- AlN/Al<sub>0.0625</sub>Ga<sub>0.9375</sub>N heterojunction on Al<sub>0.0625</sub>Ga<sub>0.9375</sub>N(0001): HSE06 + spin-orbit coupling (remark: this method failed a lab check: barrier for holes) valence band step from Al<sub>0.0625</sub>Ga<sub>0.9375</sub>N to AlN -0.467 eV
- In0.1875Ga0.8125As0.25Sb0.75/In0.5Al0.125Ga0.375As0.6875Sb0.3125 on In0.5Ga0.5As(001): HSE06 + spin-orbit coupling valence band step from In<sub>0.5</sub>Al<sub>0.125</sub>Ga<sub>0.375</sub>As<sub>0.6875</sub>Sb<sub>0.3125</sub> to In<sub>0.1875</sub>Ga<sub>0.8125</sub>As<sub>0.25</sub>Sb<sub>0.75</sub> 0.358 eV, calculated energy gap of In<sub>0.1875</sub>Ga<sub>0.8125</sub>As<sub>0.25</sub>Sb<sub>0.75</sub> 0.460 eV
- KTaO3/KTa0.25Nb0.75O3 on GdScO3(001): a dielectric-dependent hybrid + spin-orbit coupling valence band step from KTa<sub>0.25</sub>Nb<sub>0.75</sub>O<sub>3</sub> to KTaO<sub>3</sub> -0.151 eV, calculated energy gap of KTaO<sub>3</sub> 3.798 eV, calculated energy gap of KTa<sub>0.25</sub>Nb<sub>0.75</sub>O<sub>3</sub> 3.056 eV
- GaAs0.9375Sb0.0625/Zn0.25Cd0.75S0.8125Se0.1875 on Ge(110): HSE06 + spin-orbit coupling valence band step from Zn<sub>0.25</sub>Cd<sub>0.75</sub>S<sub>0.8125</sub>Se<sub>0.1875</sub> to GaAs<sub>0.9375</sub>Sb<sub>0.0625</sub> 1.328 eV, calculated energy gap of GaAs<sub>0.9375</sub>Sb<sub>0.0625</sub> 1.147 eV, calculated energy gap of Zn<sub>0.25</sub>Cd<sub>0.75</sub>S<sub>0.8125</sub>Se<sub>0.1875</sub> 2.071 eV
- ZnSe/GaAs heterojunction on GaAs(110): HSE06 + spin-orbit coupling valence band step from GaAs to ZnSe -0.956 eV, calculated energy gap of ZnSe 2.32 eV, calculated energy gap of GaAs 1.30 eV [experiment: the interface of GaAs with ZnSe: valence band offset = 0.96 eV (GaAs's edge is the higher, (110) face, ZnSe grown on GaAs at 300 °C, XPS)]
- BaTiO<sub>3</sub>/LaAl<sub>0.5</sub>Lu<sub>0.5</sub>O<sub>3</sub> heterojunction on La<sub>0.5</sub>Bi<sub>0.5</sub>ScO<sub>3</sub>(001): a dielectric-dependent hybrid + spin-orbit coupling valence band step from LaAl<sub>0.5</sub>Lu<sub>0.5</sub>O<sub>3</sub> to BaTiO<sub>3</sub> 0.235 eV, calculated energy gap of BaTiO<sub>3</sub> 3.119 eV, calculated energy gap of LaAl<sub>0.5</sub>Lu<sub>0.5</sub>O<sub>3</sub> 6.425 eV
- BaTiO<sub>3</sub>/La<sub>0.5</sub>Y<sub>0.5</sub>ScO<sub>3</sub> heterojunction on BaTiO<sub>3</sub>(001): a dielectric-dependent hybrid + spin-orbit coupling valence band step from La<sub>0.5</sub>Y<sub>0.5</sub>ScO<sub>3</sub> to BaTiO<sub>3</sub> 0.315 eV, calculated energy gap of BaTiO<sub>3</sub> 3.187 eV, calculated energy gap of La<sub>0.5</sub>Y<sub>0.5</sub>ScO<sub>3</sub> 6.317 eV
- In<sub>0.3125</sub>Ga<sub>0.6875</sub>As<sub>0.3125</sub>Sb<sub>0.6875</sub>/InAs<sub>0.9375</sub>Sb<sub>0.0625</sub> heterojunction on InAs<sub>0.9375</sub>Sb<sub>0.0625</sub>(001): HSE06 + spin-orbit coupling valence band step from InAs<sub>0.9375</sub>Sb<sub>0.0625</sub> to In<sub>0.3125</sub>Ga<sub>0.6875</sub>As<sub>0.3125</sub>Sb<sub>0.6875</sub> 0.411 eV, calculated energy gap of InAs<sub>0.9375</sub>Sb<sub>0.0625</sub> 0.207 eV
- AlP<sub>0.625</sub>Sb<sub>0.375</sub>/Ge<sub>0.875</sub>Sn<sub>0.125</sub> heterojunction on Ge<sub>0.90625</sub>Sn<sub>0.09375</sub>(110): HSE06 + spin-orbit coupling valence band step from Ge<sub>0.875</sub>Sn<sub>0.125</sub> to AlP<sub>0.625</sub>Sb<sub>0.375</sub> -1.003 eV, calculated energy gap of AlP<sub>0.625</sub>Sb<sub>0.375</sub> 1.420 eV, calculated energy gap of Ge<sub>0.875</sub>Sn<sub>0.125</sub> 0.302 eV
- Ba<sub>0.5</sub>Sr<sub>0.5</sub>GeO<sub>3</sub>/LaScO<sub>3</sub> heterojunction on YScO<sub>3</sub>(001): a dielectric-dependent hybrid + spin-orbit coupling valence band step from LaScO<sub>3</sub> to Ba<sub>0.5</sub>Sr<sub>0.5</sub>GeO<sub>3</sub> 0.067 eV, calculated energy gap of Ba<sub>0.5</sub>Sr<sub>0.5</sub>GeO<sub>3</sub> 1.152 eV, calculated energy gap of LaScO<sub>3</sub> 6.212 eV
- SrSnO<sub>3</sub>/PbSnO<sub>3</sub> heterojunction on PbSnO<sub>3</sub>(001): a dielectric-dependent hybrid + spin-orbit coupling valence band step from PbSnO<sub>3</sub> to SrSnO<sub>3</sub> -1.20 eV, calculated energy gap of SrSnO<sub>3</sub> 4.18 eV, calculated energy gap of PbSnO<sub>3</sub> 3.00 eV